DFT results

Formula & Symmetry & Method & Result & experiment \\
\hline
Ti$_2$TaNb$_2$B$_6$ & #65 & DFT-r2SCAN & energy above hull 26 meV/atom; cohesive energy 7.04 eV/atom; states at Fermi level 0.19 per eV per atom; unenhanced Sommerfeld coefficient 5.0 mJ/(mol K²); density 7.64 g/cm³; formation energy with spin-orbit coupling -0.919 eV/atom & - \\
Au & Fm-3m & a learned potential, harmonic, at constant volume, on a structure that the potential relaxed and DFT didn't & harmonic heat capacity at 298 K by a learned potential 24.5 J/(mol K) & heat capacity 25.2 J/(mol K) (fcc, 293 K) \\